In1 Sc1 (space group P4/mmm)
functional: phonons alone in PBEsol, with the spins held in order, at 300 K
phonon-limited electron mean free path at room temperature: 9.0 nm
phonon-limited electrical resistivity at room temperature: 23.72 μΩ·cm